[r2SCAN] HfTa2C3 (P-3m1): lowest optical-branch frequency at the BZ center (negative for an imaginary mode) = 101.2 1/cm
[r2SCAN] SrBe2F6 (C2): magnetic moment per atom = 0.0 μB per atom
[PBE] CsCr5S8 (C2/m): crystallographic density D_x = 4.01 g/cm^3, decomposition energy (negative if stable) = -21 meV/atom, cohesive energy of the solid = 4.10 eV per atom
[PET-OMAD-S (machine-learned potential)] Ta2Co (I4/mcm): K_0 = 207 GPa
[PBEsol+DMFT at 600 K with a fixed double counting, paramagnetic] MnTi3O6 (P1), double counting: fixed, kelvin: 600: max. long-lived local moment m_z (DMFT, PM phase) = 4.74 μB, max. local √⟨m_z²⟩ (DMFT) = 4.76 μB
[HSE06@PBE] phenacite-type germanium nitride, started as P63/m: calculated direct gap E_g,dir = 3.599 eV
[r2SCAN] Li4BaN2 (Pmmm): ⁷Li NQR frequency = 0.395 MHz, C_Q(⁷Li) = 0.790 MHz
[HSE06] K2TlInTe4 (I-42m): calculated band gap E_g = 1.1 eV
[r2SCAN] TlBCl4 (P-42_1c): magnetic moment per atom = 0.0 μB per atom
[r2SCAN] Ca2MgP2 (Pmmn): calculated smallest direct gap = 1.43 eV
[LDA] rock-salt ZrC (Fm-3m), +3% biaxial strain in the (001) plane: calculated band gap E_g = 0.0 eV
[PBEsol] niggliite (PtSn), at 6 GPa (remark: without LO-TO splitting): highest-frequency Γ mode without LO–TO splitting = 205 1/cm
[r2SCAN] AlB2-type vanadium diboride, +2.25% shear strain between [0001] and [11-20]: average DOS within approximately ±0.2 eV of the Fermi level = 0.380 states/eV per atom, average Fermi velocity = 5.105 10⁵ m/s, direction-averaged ω_p = 6.165 eV, (ρλ)_avg over directions = 7.282 10⁻¹⁶ Ω m², strain energy per atom = 2.858 meV/atom, shear stress component = 5.279 GPa
[HSE06] NaLi5(CO3)3 (P3_1): V/N = 10 A^3/atom
[r2SCAN] Ti2NiP2 (P6_3/mmc): V/N = 14 A^3/atom
[r2SCAN] MgZnP (P-3m1): V/N = 20 A^3/atom
[r2SCAN] Sr2YVO6 (P2_1/c): V/N = 13 A^3/atom
[r2SCAN] NaCaCu2As2 (P-3m1): V/N = 20 A^3/atom
[r2SCAN, of the electrons alone] disodium cyanamide (C2/m): birefringence = 0.318, refractive index = 1.630
[r2SCAN+rVV10] K4CuAuBi2 (C2/m): K_0 = 19 GPa
[r2SCAN+rVV10] Na3AlAs2 (Ibam) (remark: without LO-TO splitting): highest-frequency Γ mode without LO–TO splitting = 361 1/cm
[PBEsol] tetrataenite (NiFe), (110) facet, 10.5 Å film: workfunction = 4.7 eV
[r2SCAN] LiZrIr2 (P63/mmc), element: Zr: average Zr 3d5/2 screening shift = 0.24 eV
[r2SCAN+rVV10] KHf3Bi5 (R3m): crystallographic density D_x = 8.80 g/cm^3, cohesive energy of the solid = 4.00 eV per atom, DOS at the Fermi level = 0.43 per eV per atom